Simulation summary

Calculations on TaS2 (Fmm2) with r2SCAN+rVV10 yield a total magnetic moment per formula unit of 0.69 μB.

With r2SCAN meta-GGA, we obtain for Cu2GeO4 (C2/m) a total magnetic moment per formula unit of 0.00 μB.

With DFT (PBEsol), we obtain for SnRuSr2O6 (P4/mmm) (remark: doubtful; another spin order may be lower) a total magnetic moment per formula unit of 1.39 μB.

Calculations on rhombohedral CrBr3 with HSE06 hybrid DFT yield a total magnetic moment per formula unit of 3.0 μB.

With r2SCAN+rVV10, we obtain for KRbSi6As6 (Pmc21) a total magnetic moment per formula unit of 0.00 μB.

With HSEsol, we obtain for Co4CdO5 (I-4m2) (remark: another spin order may be lower) a total magnetic moment per formula unit of 12.0 μB.

Calculations on CrSe2 (R-3m) with r2SCAN meta-GGA (remark: another spin order may be lower) yield a total magnetic moment per formula unit of 2.29 μB.

With r2SCAN+U, we obtain for Fe7In(PO4)8 (P1) (remark: the magnetic order is undecided) a total magnetic moment per formula unit of 5.00 μB.

Calculations on Ca3Cu2CN4 (P-4m2) with r2SCAN meta-GGA yield a total magnetic moment per formula unit of 0.00 μB.

With r2SCAN meta-GGA, we obtain for Al4CuCaAs2 (R-3m) a total magnetic moment per formula unit of 0.00 μB.

With r2SCAN+rVV10, we obtain for K3Ni4O8 (R-3m) (remark: the magnetic order is undecided) a total magnetic moment per formula unit of 3.0 μB.

With SCAN, we obtain for CuCo (Pm-3m) (remark: another spin order may be lower) a total magnetic moment per formula unit of 1.76 μB.